Simulation summary

r2SCAN + spin-orbit coupling predicts that perovskite SrHfS3 (space group Pnma) has an intrinsic carrier concentration at 900 K of 2.9e+15 per cm³.
HSE06 + spin-orbit coupling gives BeZnGe2As4 (space group I-4) an intrinsic carrier concentration at 600 K of 2.3e+14 per cm³ and an intrinsic carrier concentration at 900 K of 2.7e+16 per cm³.
HSE06 + spin-orbit coupling predicts that CaAl2Si2-type BaMg₂As₂ has an intrinsic carrier concentration at 900 K of 6.2e+15 per cm³.
r2SCAN + spin-orbit coupling gives Ga₃AsS₃ (space group Cm, #8) an intrinsic carrier concentration at 900 K of 3e+16 per cm³.
HSE06 + spin-orbit coupling predicts that CuGeAsS (space group R3m, #160) has an intrinsic carrier concentration at 300 K of 2.3e+15 per cm³, an intrinsic carrier concentration at 600 K of 3.9e+17 per cm³ and an intrinsic carrier concentration at 900 K of 3.6e+18 per cm³.
HSE06 + spin-orbit coupling predicts that orthorhombic antiperovskite Ca₃GeO (space group Pnma, #62) has an intrinsic carrier concentration at 300 K of 1.6e+13 per cm³, an intrinsic carrier concentration at 600 K of 3.2e+16 per cm³ and an intrinsic carrier concentration at 900 K of 5.9e+17 per cm³.
r2SCAN + spin-orbit coupling predicts that Tl₂PbZrS₄ (space group C2/c, #15) (remark: The undoped crystal's own electrons and holes change the coefficient by 10 μV/K or more up to 10¹⁸ per cm³ at 900 K, and the second set's often at heavier doping and lower temperature too. Those values hang on the gap, and on giving electrons and holes the same relaxation time. r2SCAN usually makes a gap too narrow. HSE06 gives these bands a gap of 1.19 eV) has an intrinsic carrier concentration at 600 K of 2.5e+15 per cm³ and an intrinsic carrier concentration at 900 K of 1e+17 per cm³.
r2SCAN + spin-orbit coupling gives monoclinic RhBi₂ (remark: The undoped crystal's own electrons and holes change the coefficient by 10 μV/K or more up to 10²⁰ per cm³ at 300 K, up to 10²¹ at 600 K and up to 10²¹ at 900 K, and the second set's often at heavier doping and lower temperature too. Those values, of which some even have their sign reversed, hang on the overlap, and on giving electrons and holes the same relaxation time. HSE06 gives these bands no gap) an intrinsic carrier concentration at 300 K of 1.1e+20 per cm³, an intrinsic carrier concentration at 600 K of 2.1e+20 per cm³ and an intrinsic carrier concentration at 900 K of 3.9e+20 per cm³.
r2SCAN + spin-orbit coupling predicts that Ga3AsTe2Se (space group Cm) (remark: The undoped crystal's own electrons and holes change the coefficient by 10 μV/K or more up to 10¹⁸ per cm³ at 900 K, and the second set's often at heavier doping and lower temperature too. Those values hang on the gap, and on giving electrons and holes the same relaxation time. r2SCAN usually makes a gap too narrow. HSE06 gives these bands a gap of 1.31 eV) has an intrinsic carrier concentration at 600 K of 4.4e+15 per cm³ and an intrinsic carrier concentration at 900 K of 2e+17 per cm³.
HSE06 + spin-orbit coupling predicts that CuMg₂InSe₄ (space group Cm, #8) has an intrinsic carrier concentration at 600 K of 1.5e+15 per cm³ and an intrinsic carrier concentration at 900 K of 7.9e+16 per cm³.
r2SCAN + spin-orbit coupling gives germanium-III (remark: The undoped crystal's own electrons and holes change the coefficient by 10 μV/K or more up to 10¹⁸ per cm³ at 600 K and up to 10¹⁹ at 900 K, and the second set's often at heavier doping and lower temperature too. Those values hang on the gap, and on giving electrons and holes the same relaxation time. r2SCAN usually makes a gap too narrow. HSE06 gives these bands a gap of 0.93 eV) an intrinsic carrier concentration at 600 K of 5.2e+16 per cm³ and an intrinsic carrier concentration at 900 K of 1.2e+18 per cm³.
HSE06 + spin-orbit coupling gives In₂GaAs₃ (space group I4̄m2, #119) an intrinsic carrier concentration at 300 K of 7.4e+13 per cm³, an intrinsic carrier concentration at 600 K of 3.4e+16 per cm³ and an intrinsic carrier concentration at 900 K of 3.7e+17 per cm³.
r2SCAN + spin-orbit coupling predicts that RuSe2 (space group Pa-3) (remark: The undoped crystal's own electrons and holes change the coefficient by 10 μV/K or more up to 10¹⁹ per cm³ at 600 K and up to 10²⁰ at 900 K, and the second set's often at heavier doping and lower temperature too. Those values, of which some even have their sign reversed, hang on the gap, and on giving electrons and holes the same relaxation time. r2SCAN usually makes a gap too narrow. HSE06 gives these bands a gap of 1.24 eV) has an intrinsic carrier concentration at 300 K of 3.3e+15 per cm³, an intrinsic carrier concentration at 600 K of 1.4e+18 per cm³ and an intrinsic carrier concentration at 900 K of 1.3e+19 per cm³.
r2SCAN + spin-orbit coupling predicts that HgCdTe2 (space group R3m) (remark: The undoped crystal's own electrons and holes change the coefficient by 10 μV/K or more up to 10¹⁹ per cm³ at 300 K, up to 10¹⁹ at 600 K and up to 10²⁰ at 900 K, and the second set's often at heavier doping and lower temperature too. Those values, of which some even have their sign reversed, hang on the gap, and on giving electrons and holes the same relaxation time. r2SCAN can close a real gap. HSE06 gives these bands a gap of 0.32 eV) has an intrinsic carrier concentration at 300 K of 4.4e+17 per cm³, an intrinsic carrier concentration at 600 K of 2.1e+18 per cm³ and an intrinsic carrier concentration at 900 K of 5.4e+18 per cm³.